First-principles data

Sn2Ge3S2Se3 (010) surface [Cm], 5.9 Å film by HSE06 hybrid DFT -> computed VBM–CBM gap 0.84 eV
barium tin oxide (Ba8SnO6) [Amm2] by HSE06 hybrid DFT (remark: without spin-orbit coupling) -> computed VBM–CBM gap 0.12 eV